Computed values

PET-MAD-S 1.6+D3(BJ) (machine-learned potential) run on SbF5 in P63/mmc finished: volume of the unit cell (Z = 2) = 191.7 Å³
r2SCAN run on SrNiAg in P21/m finished: unit-cell volume (Z = 6) = 417.6 Å³
HSE06 run on Sr2DyMoO6 (strontium dysprosium molybdenum oxide) in P21/c finished: cell volume V (Z = 2) = 276.6 Å³, volume per atom = 13.83 Å³
r2SCAN run on Cu2PdGe (copper palladium germanide) in Pmmn finished: unit cell volume = 105.7 Å³, number of formula units Z = 2
GFN1-xTB (tight binding) run on WZrS3Se in P3m1 (remark: doubtful: it relaxed to a cell whose proportions differ from the given one's by over 8%) finished: unit-cell volume = 117.8 Å³, number of formula units Z = 1
r2SCAN run on lead zirconate in P4mm finished: unit cell volume = 73.16 Å³, number of formula units Z = 1, volume per atom = 14.63 Å³
HSE06 run on Ba3TaN3 (barium tantalum nitride) in Cmcm finished: conventional cell volume = 649.3 Å³, number of atoms in the cell = 28
PBE+D3 run on Na2HgO2 (sodium mercury oxide) in I4/mmm finished: volume of the unit cell (10 atoms) = 157.5 Å³, volume per atom = 15.75 Å³
r2SCAN run on cesium hexafluorohafnate in P-3m1 finished: cell volume V (9 atoms) = 175.8 Å³, volume per atom = 19.53 Å³
HSEsol run on B20 PtAl in P213 finished: volume of the unit cell (8 atoms) = 113.7 Å³
r²SCAN+D3(BJ) run on Bi2 In1 Sb1 Te6 in Pm finished: cell volume = 335.5 Å³, number of formula units Z = 1
r2SCAN run on LiScS2 in P-3m1 finished: cell volume = 72.28 Å³, number of atoms in the cell = 4
PET-OMAD-S (machine-learned potential) run on C1 Hf1 N1 Ti1 in Cm finished: unit cell volume = 258.0 Å³, number of atoms in the cell = 24, volume per atom = 10.75 Å³
r2SCAN run on NaRbKAs (sodium rubidium potassium arsenide) in F-43m finished: unit-cell volume (Z = 4) = 538.7 Å³
r²SCAN+SOC run on Cl3 Cs2 F2 Zn1 in Amm2 finished: unit-cell volume = 433.8 Å³, number of atoms in the cell = 16, volume per atom = 27.11 Å³
mBEEF run on Ba2 O2 Se2 Zr1 in I4/mmm finished: unit-cell volume = 320.5 Å³, number of atoms in the cell = 14, volume per atom = 22.90 Å³
HISS run on intermetallic Hf2Co4MgZn in Amm2 finished: volume of the unit cell = 217.1 Å³, number of formula units Z = 2, volume per atom = 13.57 Å³
HSE06+D3 run on ordered In0.25Al0.625Ga0.125Te0.5S0.5 in Cm finished: volume of the conventional unit cell = 874.8 Å³, number of atoms in the cell = 32, volume per atom = 27.34 Å³
r²SCAN+rVV10 run on Ba3BiN (barium bismuth nitride) in R-3m finished: unit cell volume (hexagonal axes) = 2518 Å³, number of formula units Z = 15
PBE run on Al1 As6 In4 Sb1 in C222 finished: conventional cell volume = 702.3 Å³, number of formula units Z = 2, volume per atom = 29.26 Å³
r²SCAN+rVV10 run on C12H18N4NiO3 in P-1 finished: cell volume (Z = 2) = 605.7 Å³, volume per atom = 7.970 Å³
HSE06+D3(BJ) run on Hf3Zr2S6Se4 in P3m1 finished: unit cell volume = 333.9 Å³, number of formula units Z = 1
HSE06 run on intermetallic NiAl2 in P21/m finished: unit-cell volume (6 atoms) = 80.30 Å³
MACE-MPA-0 (machine-learned potential) run on MoVSi (molybdenum vanadium silicide) in P4/nmm finished: volume of the conventional unit cell (Z = 2) = 80.38 Å³, volume per atom = 13.40 Å³